Computed values

Experimentally, Zr2InN (P63/mmc) has a density of 7.53 g/cm³ (theoretical density from lattice parameters). Zr2InN [R-3m] was studied in r²SCAN, where its theoretical density equals 7.388 g/cm^3, its ⟨dNN⟩ equals 2.488 Å, its cell length a equals 3.283 Å and its average distance between Zr and its 3 nearest neighbours equals 2.275 Å.
When CaAl2O4 (P21/c) is measured, the density is 2.98 g/cm³ (printed as relative density). Within r²SCAN, calcium ferrite-type CaAl2O4 [Pnma] is found to have a theoretical density of 4.00 g/cm^3, a signed distance to the hull of all other phases (positive above) of 32 meV atom⁻¹ and a cohesive energy of the solid of 6.24 eV atom⁻¹.
LaRhPdP [Cmcm] was studied in r²SCAN, where its theoretical density equals 8.34 g/cm^3, its signed distance to the hull of all other phases (positive above) equals 27 meV atom⁻¹, its cohesive energy of the solid equals 5.37 eV atom⁻¹ and its electronic density of states at the Fermi level N(EF) equals 0.63 per eV per atom.
Within r²SCAN, YV5Co3 [R-3m] is found to have a theoretical density of 6.55 g/cm^3, a signed distance to the hull of all other phases (positive above) of 267 meV atom⁻¹, a cohesive energy of the solid of 4.51 eV atom⁻¹ and an electronic density of states at the Fermi level N(EF) of 0.81 per eV per atom.
In the lab, Na3AlH6 (P21/c) shows a density of 1.45 g/cm³. sodium aluminum hexahydride [P2_1/c] was studied in r²SCAN+rVV10, where its theoretical density equals 1.55 g/cm^3, its signed distance to the hull of all other phases (positive above) equals -13 meV atom⁻¹ and its cohesive energy of the solid equals 2.40 eV atom⁻¹.
Sc5Ga2Bi2 [Cmce] was studied in r²SCAN+rVV10, where its theoretical density equals 6.35 g/cm^3, its signed distance to the hull of all other phases (positive above) equals -39 meV atom⁻¹, its cohesive energy of the solid equals 4.37 eV atom⁻¹ and its electronic density of states at the Fermi level N(EF) equals 0.36 per eV per atom.
Ca2YRuO6 [Pc] was studied in r²SCAN, where its theoretical density equals 4.82 g/cm^3, its signed distance to the hull of all other phases (positive above) equals 13 meV atom⁻¹ and its cohesive energy of the solid equals 5.89 eV atom⁻¹.
Within r²SCAN+rVV10, amorphous Zn62In24Ga14 oxide (remark: a learned potential made the glass) is found to have a density (d) of 5.937 g/cm^3, a modulus of elasticity in tension of 96.4 GPa, a mean coordination of the cations of 4.53, a mean bond length of 2.025 Å and an energy of formation of -1.67 eV atom⁻¹.